Computed values

Within r²SCAN+rVV10, Bi<sub>2</sub>Y<sub>2</sub>O in C2/m, #12 is found to have a unit-cell volume (Z = 4) of 511.4 Å³.

Within DFT (PBEsol), Ir<sub>3</sub>Pt<sub>2</sub>CoFe<sub>2</sub> in Pmm2, #25 is found to have a unit cell volume of 106.3 Å³, a number of formula units Z of 1 and a volume per atom of 13.28 Å³.

ordered Ba<sub>0.5</sub>Sr<sub>0.5</sub>TiO<sub>3</sub> in Fm-3m, #225 was studied in PW91, where its cell volume (40 atoms) equals 503.4 Å³ and its volume per atom equals 12.58 Å³.

Within r2SCAN meta-GGA, Al<sub>5</sub>AgS<sub>8</sub> in P-4, #81 is found to have a conventional cell volume (14 atoms) of 298.1 Å³.

Ag<sub>2</sub>SeS<sub>3</sub> in Cc, #9 was studied in HSE06 hybrid DFT, where its cell volume V equals 557.5 Å³, its number of formula units Z equals 4 and its volume per atom equals 23.23 Å³.

Within r²SCAN+rVV10, HgCaK<sub>2</sub> in Pbcm, #57 is found to have a unit-cell volume (16 atoms) of 811.5 Å³.

HfZr3CN3 in Pm-3m was studied in PET-OMAD-S (machine-learned potential), where its unit-cell volume equals 95.19 Å³ and its number of formula units Z equals 1.

Within r²SCAN+rVV10, CdSb<sub>2</sub> in I4<sub>1</sub>/amd, #141 is found to have a unit-cell volume of 415.1 Å³ and a number of formula units Z of 4.

Within HSE12, Cu<sub>2</sub>GeS<sub>3</sub> in Imm2, #44 is found to have a unit cell volume (12 atoms) of 223.3 Å³.

Within r2SCAN meta-GGA, FeZnGe4 in I4/mcm is found to have a unit cell volume of 371.5 Å³, a number of formula units Z of 4 and a volume per atom of 15.48 Å³.

Within r2SCAN meta-GGA, half-Heusler CoVSb is found to have a cell volume V of 196.3 Å³ and a number of formula units Z of 4.

Within DFT (PBEsol), Ti<sub>3</sub>CN<sub>2</sub> in Cmmm, #65 is found to have a unit cell volume (24 atoms) of 228.4 Å³.

Within r²SCAN+rVV10, Hf3Zr3O10Se2 in Pc is found to have a unit cell volume of 456.5 Å³ and a number of atoms in the cell of 36.

Within DFT-LDA, In2GaAlSb4 in Cm is found to have a cell volume of 492.2 Å³ and a number of atoms in the cell of 16.

Within r2SCAN meta-GGA, Fe<sub>4</sub>Co<sub>5</sub>Ge<sub>3</sub>O<sub>16</sub> in P-4m2, #115 is found to have a cell volume V (28 atoms) of 290.4 Å³ and a volume per atom of 10.37 Å³.

Within r²SCAN+U, GaSc<sub>3</sub>O<sub>6</sub> in R-3, #148 is found to have a volume of the conventional unit cell (hexagonal axes, 60 atoms) of 681.6 Å³.

Within DFT (PBE), MgCuTe<sub>2</sub> in I-42d, #122 is found to have a volume of the unit cell (16 atoms) of 480.2 Å³.

Within MACE-MPA-0 (machine-learned potential), Pb2HfNbO6 in P4/mmm is found to have a unit-cell volume of 141.4 Å³ and a number of atoms in the cell of 10.

Fe<sub>2</sub>CaS<sub>4</sub> in I422, #97 was studied in r2SCAN meta-GGA, where its unit-cell volume equals 298.3 Å³, its number of atoms in the cell equals 14 and its volume per atom equals 21.31 Å³.

CuBaGe in P6<sub>3</sub>/mmc, #194 was studied in DFT-LDA, where its volume of the unit cell (6 atoms) equals 146.0 Å³ and its volume per atom equals 24.33 Å³.

Sn<sub>2</sub>MgBaTe<sub>4</sub> in P2/m, #10 was studied in r²SCAN+SOC, where its volume of the conventional unit cell equals 273.9 Å³ and its number of formula units Z equals 1.

NiHf<sub>2</sub>P in P2<sub>1</sub>/m, #11 was studied in DFT (PBEsol), where its unit cell volume (Z = 2) equals 126.3 Å³.

Within DFT (PBEsol), OsLaRb<sub>2</sub>O<sub>6</sub> in Fm-3m, #225 is found to have a volume of the conventional unit cell (40 atoms) of 619.2 Å³ and a volume per atom of 15.48 Å³.

Sn<sub>2</sub>PbBaO<sub>6</sub> in P4/mmm, #123 was studied in r2SCAN meta-GGA, where its unit cell volume (Z = 1) equals 138.7 Å³ and its volume per atom equals 13.87 Å³.

TaTiS<sub>4</sub> in P-3m1, #164 was studied in r²SCAN+rVV10, where its volume of the conventional unit cell equals 115.9 Å³ and its number of formula units Z equals 1.

Ni2GeSi in P21/m was studied in MACE-MPA-0 (machine-learned potential), where its unit cell volume equals 103.1 Å³ and its number of atoms in the cell equals 8.

ordered Si<sub>0.5</sub>Ge<sub>0.5</sub> in P-6m2, #187 was studied in r2SCAN meta-GGA, where its volume of the conventional unit cell (4 atoms) equals 85.22 Å³.

Zr3SnO8 in I-42m was studied in rigid-ion Morse (force field), where its unit cell volume (Z = 2) equals 265.6 Å³ and its volume per atom equals 11.07 Å³.

Li3Ce3BeB2 in P-62m was studied in r2SCAN meta-GGA, where its volume of the unit cell (9 atoms) equals 156.1 Å³ and its volume per atom equals 17.34 Å³.

Bi<sub>2</sub>HgRa<sub>2</sub> in Ibam, #72 was studied in r²SCAN+rVV10, where its volume of the unit cell equals 842.6 Å³ and its number of formula units Z equals 4.

TiSiO<sub>4</sub> in I4<sub>1</sub>md, #109 was studied in MACE-MPA-0 (machine-learned potential), where its cell volume V equals 223.5 Å³, its number of formula units Z equals 4 and its volume per atom equals 9.312 Å³.

SrCo2Ge2 in I4/mmm was studied in DFT (PBEsol), where its conventional cell volume (10 atoms) equals 169.3 Å³.